KTlMnCl4 (P2_1/m, no. 11) was studied in r²SCAN+U+rVV10, where its E_hull equals 59 meV per atom, its D_calc equals 3.60 g/cc and its E_form (SOC) equals -1.616 eV/atom.
The (110) face of Ag2SiS3 (Cmc2_1, no. 36) (top layer 2 S, then Si, from the bulk band edges) was studied in HSE06, where its CBM depth below vacuum equals 4.0 eV.
Within r²SCAN+rVV10, C6H14ClNO5 (P2_1, no. 4) is found to have a nearest-neighbour H–O distance of 0.98 Å, a nearest-neighbour H–N distance of 1.03 Å, a nearest-neighbour C–H distance of 1.09 Å, a nearest-neighbour C–O distance of 1.39 Å and a nearest-neighbour H–Cl distance of 2.14 Å.
Within PET-OMat-S+D3(BJ) (machine-learned potential), C8H10N2O3 (Cc, no. 9) (at 2 GPa) (remark: without LO-TO splitting) is found to have a highest optical phonon frequency at Γ of 3254 cm⁻¹.
NaCl-type InSe (under uniaxial strain of +3% in the [001] direction) was studied in GGA-PBEsol, where its mean atomic volume equals 25 Å^3/atom.
Within r²SCAN, ZrNbGe2Sb2 (P4mm, no. 99) is found to have a g(E_F) of 0.28 per eV per atom.
cubic NaF(100)/cubic K2PtCl6(100), coincidence cell 2 was studied in r²SCAN+rVV10 with HSE06 band edges, where its ΔE_v (NaF relative to K2PtCl6) equals -2.38 eV and its ΔE_c (NaF relative to K2PtCl6) equals 3.54 eV.
C14H10Br3N5O4 (P-1, no. 2) was studied in r²SCAN+rVV10, where its mean Bader charge on carbon atoms equals 0.57 e, its mean Bader charge on hydrogen atoms equals 0.39 e, its mean Bader charge on oxygen atoms equals -1.26 e, its mean Bader charge on nitrogen atoms equals -1.32 e and its mean Bader charge on bromine atoms equals -0.07 e.
CdPbAs2 (Amm2, no. 38) was studied in GGA-PBEsol, where its electronic DOS in a window of about ±0.4 eV centered on the Fermi energy equals 0.262 states/eV per atom.
HfTi5C4 (C2/m) was studied in r²SCAN, where its Hf-5d N(E_F) per eV per Hf atom equals 0.17, its Ti-3d N(E_F) per eV per Ti atom equals 0.95 and its C-2p N(E_F) per eV per C atom equals 0.11.
UTc2Cu (P4/mmm, no. 123) was studied in r²SCAN, where its U-6d N(E_F) per eV per U atom equals 0.37, its U-5f N(E_F) per eV per U atom equals 0.99, its Tc-4d N(E_F) per eV per Tc atom equals 0.63 and its Cu-3d N(E_F) per eV per Cu atom equals 0.17.
Within HSE06, a Li dopant on a Be site in antifluorite Be2C is found to have a (0/-) CTL above the VBM of 0.05 eV and a (0/-) CTL below the CBM of 1.86 eV.